[DFT-LDA] Ba₂Cu₃O₄Cl₂ in #139: volume of the unit cell = 398.2 Å³, number of atoms in the cell = 22, volume per atom = 18.10 Å³
[DFT (r2SCAN)] PrAuSn in #186: volume of the unit cell (6 atoms) = 152.8 Å³, volume per atom = 25.47 Å³
[PET-OMAD-S (machine-learned potential)] Al₃BAs₄ in #160: volume of the unit cell (hexagonal axes, 24 atoms) = 494.3 Å³
[r2SCAN+rVV10] KSi₃AsS₅ in #1: volume of the unit cell = 227.2 Å³, number of formula units Z = 1
[r2SCAN+rVV10] C5H7N2O3PZn in P21/c: volume of the unit cell (Z = 4) = 733.4 Å³
[DFT (PBEsol)] LaV₂O₆ in #12: volume of the unit cell (18 atoms) = 270.2 Å³
[PET-OMAD-S (machine-learned potential)] Al5P2As2Sb in I-4m2: volume of the unit cell = 459.4 Å³, number of formula units Z = 2
[PET-OMat-S (machine-learned potential)] UPdBi₂ in #129: volume of the unit cell (8 atoms) = 202.4 Å³